Calculated properties

At the PBEsol level, CaSnTe2 (P4/mmm) shows a volume of the unit cell (Z = 1) of 125.1 Å³.
According to HSE06, ordered Mg0.5Cd0.5SiAs2 (I-4, tetragonal) has a volume of the unit cell of 378.7 Å³ and a number of atoms in the cell of 16.
At the r²SCAN+D3(BJ) level, O2BrF (Cc, monoclinic) (remark: doubtful: two programs disagree under rev-vdW-DF2) shows a volume of the unit cell of 254.7 Å³ and a number of atoms in the cell of 16.
According to SevenNet-l3i5 (machine-learned potential), HfGeO4 (I41md) has a volume of the unit cell of 270.9 Å³ and a number of formula units Z of 4.